{"formula": "tetragonal ZrRhAu", "sg": "I4mm, No. 107", "xc": "PBEsol", "volume of the unit cell (Z = 2) [Å³]": 102.9}
{"formula": "monoclinic Cu2Sn2P3Sb", "sg": "C2, No. 5", "xc": "MACE-MPA-0 (machine-learned potential)", "volume of the unit cell (16 atoms) [Å³]": 378.2, "volume per atom [Å³]": 23.64}
{"formula": "monoclinic MgCd2ZnSe4", "sg": "Cm, No. 8", "xc": "r²SCAN+D3(BJ)", "volume of the unit cell [Å³]": 419.1, "number of formula units Z": 2}
{"formula": "Ca4AgZn", "sg": "P4/mmm", "xc": "optB88-vdW", "volume of the unit cell (6 atoms) [Å³]": 181.6, "volume per atom [Å³]": 30.26}
{"formula": "GeTa3Te6", "sg": "Cmc21", "xc": "PBE", "volume of the unit cell (40 atoms) [Å³]": 1161, "volume per atom [Å³]": 29.02}
{"formula": "trigonal TaSi2C3", "sg": "P3m1, No. 156", "xc": "PBEsol", "volume of the unit cell [Å³]": 69.46, "number of formula units Z": 1, "volume per atom [Å³]": 11.58}
{"formula": "tetragonal ScHfRuGa", "sg": "P4mm, No. 99", "xc": "r2SCAN", "volume of the unit cell [Å³]": 70.16, "number of atoms in the cell": 4}
{"formula": "Co2Si", "sg": "P63/mmc", "xc": "PBEsol", "volume of the unit cell [Å³]": 61.88, "number of atoms in the cell": 6}
{"formula": "Sc3Ni2Ga", "sg": "P4/mmm", "xc": "r²SCAN+rVV10", "volume of the unit cell (6 atoms) [Å³]": 98.72, "volume per atom [Å³]": 16.45}
{"formula": "rutile SnO2", "sg": "P42/mnm, No. 136", "xc": "revTPSS", "volume of the unit cell [Å³]": 73.92, "number of formula units Z": 2}
{"formula": "monoclinic K3Cr2VO6", "sg": "C2/m, No. 12", "xc": "r2SCAN", "volume of the unit cell (24 atoms) [Å³]": 289.4, "volume per atom [Å³]": 12.06}
{"formula": "trigonal CuY2S3", "sg": "P-3m1, No. 164", "xc": "r2SCAN", "volume of the unit cell (6 atoms) [Å³]": 118.5}
{"formula": "hexagonal NbC", "sg": "P-6m2, No. 187", "xc": "SCAN", "volume of the unit cell (Z = 1) [Å³]": 23.49}
{"formula": "tetragonal Rh4NiPtAl6", "sg": "I4/mmm, No. 139", "xc": "HSE06", "volume of the unit cell (24 atoms) [Å³]": 314.8, "volume per atom [Å³]": 13.12}
{"formula": "tetragonal SrH4N2", "sg": "I41/amd, No. 141", "xc": "HSE06", "volume of the unit cell [Å³]": 333.4, "number of formula units Z": 4}
{"formula": "rhombohedral AgSn4As4P", "sg": "R-3m, No. 166", "xc": "r²SCAN+rVV10", "volume of the unit cell (hexagonal axes, Z = 3) [Å³]": 663.6}
{"formula": "A15 V3Si", "sg": "Pm-3n, No. 223", "xc": "PBEsol", "volume of the unit cell (8 atoms) [Å³]": 100.6}
{"formula": "NiTe2", "sg": "Pa-3", "xc": "PBEsol", "volume of the unit cell (12 atoms) [Å³]": 250.4}
{"formula": "BaPdCdGa2", "sg": "P4/nmm", "xc": "MACE-MPA-0 (machine-learned potential)", "volume of the unit cell (Z = 2) [Å³]": 241.0}
{"formula": "monoclinic BaBiO3", "sg": "C2/m", "xc": "HSE12s", "volume of the unit cell [Å³]": 323.8, "number of formula units Z": 4}
{"formula": "tetragonal Cs2MgI2Br2", "sg": "I4/mmm, No. 139", "xc": "r2SCAN", "volume of the unit cell (Z = 2) [Å³]": 569.6}
{"formula": "Pd3PtGe", "sg": "Pm", "xc": "r2SCAN", "volume of the unit cell [Å³]": 79.32, "number of formula units Z": 1}
{"formula": "orthorhombic CaHf2Ir2", "sg": "Fmmm, No. 69", "xc": "MS1", "volume of the unit cell [Å³]": 431.7, "number of formula units Z": 4}
{"formula": "monoclinic GaGeS", "sg": "C2/m, No. 12", "xc": "PET-OMat-S+D3(BJ) (machine-learned potential)", "volume of the unit cell (Z = 4) [Å³]": 267.5}